DFT results

Y-Rh-Ag-Bi compound Y2RhAgBi2 [I-42d] by r²SCAN+rVV10 -> conventional cell volume (24 atoms) 601.0 Å³
simple cubic tin by LDA -> conventional cell volume (1 atom) 26.99 Å³
cadmium zinc telluride CdZn3Te4 [Pm] by LDA -> volume of the unit cell 230.5 Å³, number of formula units Z 1
ZrTi3N4H4 [I4mm] by r2SCAN -> conventional cell volume 242.2 Å³, number of formula units Z 2